r²SCAN run on NbMnGa2 intermetallic in P4/mmm finished: total magnetic moment per atom = 0.00 μB per atom
r2SCAN+U run on gamma′-V2O5 in Pnma finished: total magnetic moment per atom = 0.00 μB per atom
HSE run on NdInOSe2 in P4/nmm, at 3 GPa finished: total magnetic moment per atom = 0.60 μB per atom
HSE run on ordered MgSiAs0.5P1.5 in C2 finished: total magnetic moment per atom = 0.00 μB per atom
r²SCAN run on nickel aluminum oxide (Ni3Al2O8) in C2/m finished: total magnetic moment per atom = 0.15 μB per atom
r2SCAN+rVV10 run on CsSmSiS4 in P212121 (remark: 4f moments left out) finished: total magnetic moment per atom = 0.00 μB per atom
BEEF-vdW run on magnesium lanthanum iron selenide (MgLa2FeSe6) in R-3 finished: total magnetic moment per atom = 0.13 μB per atom
optB86b-vdW run on TaCo2 in C2/m finished: total magnetic moment per atom = 0.05 μB per atom